{"formula": "Sn2AgZr", "sg": "P4/mmm", "xc": "GGA-PBEsol", "atomic volume [Å³/atom]": 20.8}
{"formula": "MnCu2Ge", "sg": "P4/mmm", "xc": "r²SCAN", "small-sphere absorption in water over the 400–700 nm range [μm²/μm³]": 16, "small-sphere absorption in water over the 700–1350 nm range [μm²/μm³]": 4.2}